Computed values

Formula; Space group; Case; Functional; V0 (LDA) [Å³/atom]; E_f (LDA) [eV/atom]; Largest atomic magnetic moment in the local density approximation [μ_B]
ordered MnHg0.5Cd0.5; I4/mmm, no. 139; compare: mixture; DFT-LDA; 15.68; 0.471; 3.34